First-principles data

crystal, space group, theory, remark, "speed of sound (longitudinal, polycrystalline) [km s⁻¹]", transverse wave speed c_T in a polycrystalline solid [km s⁻¹], elastic Debye temperature θ_D [K], lab value
Ba2ZrTaO6, Fm-3m, PET-OMAD-S (machine-learned potential), -, 6.235, 3.479, 477.6, -
rock-salt SnSe, Fm-3m, LDA, -, 4.090, 2.261, 254.5, "SnSe (Pnma): longitudinal speed of sound 2730 m/s (ultrasonic pulse echo), transverse speed of sound 1.25 km/s (ultrasonic pulse echo); SnSe (orthorhombic distorted rock salt, Pnma): Debye temperature 188 K (300 K)"
NbTiGeSi3, C2, PBEsol, -, 7.613, 4.692, 632.3, -
AgGaSeS, "Pc, #7", PBEsol, -, 4.162, 1.957, 232.0, -
rock-salt YP, Fm-3m, PET-MAD-S 1.6 (machine-learned potential), -, 6.094, 3.717, 429.7, -
Hf3InN, "Pm-3m, #221", MACE-MPA-0 (machine-learned potential), -, 4.500, 2.428, 309.8, -
Au3VTe4, "P-43m, #215", PET-MAD-S 1.6 (machine-learned potential), -, 2.458, 1.184, 127.1, -
ZrPtRuZn, "F-43m, #216", PET-OMat-S (machine-learned potential), -, 4.761, 2.389, 316.2, -
AgGeSiAsP2, "P1, #1", r²SCAN, -, 5.194, 2.694, 325.4, -
ordered Mg0.5Zn0.5GeAs2, "I-4, #82", HSEsol, -, 4.916, 2.729, 317.6, -
Zn3HgSe4, Cm, PBEsol, -, 3.831, 1.930, 223.8, -
Cs2PdF6, "Fm-3m, #225", PET-MAD-S 1.6 (machine-learned potential), -, 3.045, 1.974, 236.4, -
Cu2ZnSnSe2S2, Cmm2, PBEsol, -, 4.547, 2.272, 275.1, -
Cr8Co6PdPt, P2/m, PBEsol, -, 6.177, 3.314, 482.3, -
Rh7Al, "Fm-3m, #225", PET-MAD-S 1.6 (machine-learned potential), -, 6.042, 3.431, 475.5, -
TiNb2CN2, "Cm, #8", PBEsol, -, 8.525, 4.855, 733.2, -
MnB2, "P6/mmm, #191", PBEsol, not the ground state, 9.581, 5.666, 961.5, "Debye temperature 632 K (calorimetric, low-temperature specific heat)"
BaAg4Sn, "F-43m, #216", PET-OMat-S (machine-learned potential), -, 3.015, 1.366, 160.0, -